{"formula": "ScAg4", "sg": "I4/mmm", "xc": "DFT (r2SCAN)", "mean Bader basin volume V_Bader of Sc [Å3]": 11.4, "mean Bader basin volume V_Bader of Ag [Å3]": 19.9}
{"formula": "K3Sr(BO3)2", "sg": "#164", "xc": "DFT (r2SCAN)", "mean Bader basin volume V_Bader of K [Å3]": 20.5, "mean Bader basin volume V_Bader of Sr [Å3]": 16.8, "mean Bader basin volume V_Bader of B [Å3]": 1.7, "mean Bader basin volume V_Bader of O [Å3]": 18.9}
{"formula": "AcRh3Sn2", "sg": "#191", "xc": "DFT (r2SCAN)", "mean Bader basin volume V_Bader of Ac [Å3]": 25.2, "mean Bader basin volume V_Bader of Rh [Å3]": 20.8, "mean Bader basin volume V_Bader of Sn [Å3]": 18.1}
{"formula": "C32H32Br2N4Pd", "sg": "#2", "xc": "r2SCAN+rVV10", "mean Bader basin volume V_Bader of N [Å3]": 12.3, "mean Bader basin volume V_Bader of H [Å3]": 6.6, "mean Bader basin volume V_Bader of Pd [Å3]": 21.7, "mean Bader basin volume V_Bader of C [Å3]": 10.2, "mean Bader basin volume V_Bader of Br [Å3]": 36.2}
{"formula": "C14H28N2O8", "sg": "P-1", "xc": "r2SCAN+rVV10", "mean Bader basin volume V_Bader of C [Å3]": 7.4, "mean Bader basin volume V_Bader of H [Å3]": 5.2, "mean Bader basin volume V_Bader of O [Å3]": 16.7, "mean Bader basin volume V_Bader of N [Å3]": 8.7}
{"formula": "Ti2Nb", "sg": "#59", "xc": "DFT (r2SCAN)", "mean Bader basin volume V_Bader of Ti [Å3]": 14.1, "mean Bader basin volume V_Bader of Nb [Å3]": 24.5}
{"formula": "Sr3Fe2O5", "sg": "Immm", "xc": "r2SCAN+U", "mean Bader basin volume V_Bader of Sr [Å3]": 16.2, "mean Bader basin volume V_Bader of Fe [Å3]": 12.7, "mean Bader basin volume V_Bader of O [Å3]": 14.3}
{"formula": "Sr3Ir2In2", "sg": "#57", "xc": "DFT (r2SCAN)", "mean Bader basin volume V_Bader of Sr [Å3]": 20.8, "mean Bader basin volume V_Bader of Ir [Å3]": 33.4, "mean Bader basin volume V_Bader of In [Å3]": 31.0}
{"formula": "Ca4Sn3GeN8", "sg": "#166", "xc": "DFT (r2SCAN)", "mean Bader basin volume V_Bader of Ca [Å3]": 11.3, "mean Bader basin volume V_Bader of Sn [Å3]": 11.7, "mean Bader basin volume V_Bader of Ge [Å3]": 9.2, "mean Bader basin volume V_Bader of N [Å3]": 14.1}
{"formula": "Rb2NaTl3Cl6", "sg": "C2/m", "xc": "r2SCAN+rVV10", "mean Bader basin volume V_Bader of Rb [Å3]": 27.6, "mean Bader basin volume V_Bader of Na [Å3]": 9.8, "mean Bader basin volume V_Bader of Tl [Å3]": 32.9, "mean Bader basin volume V_Bader of Cl [Å3]": 35.0}
{"formula": "MgNb2O6", "sg": "P21/c", "xc": "DFT (r2SCAN)", "mean Bader basin volume V_Bader of Mg [Å3]": 4.5, "mean Bader basin volume V_Bader of Nb [Å3]": 9.3, "mean Bader basin volume V_Bader of O [Å3]": 14.1}
{"formula": "Fr2SnCl6", "sg": "#225", "xc": "r2SCAN+rVV10", "mean Bader basin volume V_Bader of Fr [Å3]": 40.0, "mean Bader basin volume V_Bader of Sn [Å3]": 12.4, "mean Bader basin volume V_Bader of Cl [Å3]": 31.6}